PBEsol predicts that Hg₃Mg₂S₄Se (space group Imm2) has a unit cell volume of 399.8 Å³, a number of formula units Z of 2 and a volume per atom of 19.99 Å³.
PET-OMAD-S (machine-learned potential) predicts that SnSi₃C₄ (space group R3m) has a unit cell volume (hexagonal axes) of 280.1 Å³ and a number of formula units Z of 3.